Simulation summary

mBJ run on MgHgO₂ (Pmmn) finished: conduction-band effective mass = 0.26 m_0